Q: What does SCAN+rVV10 give for Rb₄HIBr₂ in P2/m, monoclinic?
A: The conduction-band effective mass is 0.91 m0.

Task: estimate the r2SCAN result for Ca₃YNP₂ in Immm, orthorhombic (fixed Ca₃LaNP₂ cell).
Answer: conduction-band effective mass 0.32 m0

Task: estimate the r2SCAN result for ordered MgHf₀.₅Zr₀.₅N₂ in P2/m, monoclinic (remark: doubtful).
Answer: conduction-band effective mass 0.37 m0

Task: estimate the r2SCAN result for sodium silver beryllium chloride (NaAgBe₂Cl₆) in C2/c, monoclinic.
Answer: conduction-band effective mass 0.56 m0

Task: estimate the r2SCAN+rVV10 result for C₁₄H₁₀O₈ in C2/c, monoclinic.
Answer: conduction-band effective mass 5.90 m0

Task: estimate the r2SCAN result for Ca₂Na₂SeTeF₂ in P4mm, tetragonal.
Answer: conduction-band effective mass 0.35 m0

Q: What does r2SCAN+rVV10 give for BI3 in P63/m?
A: The conduction-band effective mass is 2.10 m0.

Q: What does r2SCAN give for ordered Ca₂Mg₀.₅Cd₀.₅PAs in Cm, monoclinic?
A: The conduction-band effective mass is 0.39 m0.

Q: What does r2SCAN+rVV10 give for MgGa₂TeSe₆ in C2/c, monoclinic?
A: The conduction-band effective mass is 0.51 m0.

Q: What does N12 give for CaZnSi₂N₄ in I4̄, tetragonal?
A: The conduction-band effective mass is 0.38 m0.

Q: What does r2SCAN+rVV10 give for Ta₃SBr₄Cl₃ in P3m1, trigonal?
A: The conduction-band effective mass is 3.10 m0.

Q: What does PBEsol give for Ga₅P₃Se₃ in Pmm2, orthorhombic?
A: The conduction-band effective mass is 0.20 m0.

Task: estimate the r2SCAN+rVV10 result for C₁₉H₁₃ClO₂ in P2₁, monoclinic.
Answer: conduction-band effective mass 16.00 m0

Q: What does r2SCAN+rVV10 give for C₁₆H₁₂Cl₂CoN₈ in P1̄, triclinic?
A: The conduction-band effective mass is 6.90 m0.

Q: What does r2SCAN give for TiNbSbO6 in P-1?
A: The conduction-band effective mass is 3.30 m0.

Task: estimate the HSE06 result for scandium aluminum bromide (ScAlBr₆) in Fm3̄m, cubic (fixed ScGaBr₆ cell).
Answer: conduction-band effective mass 0.48 m0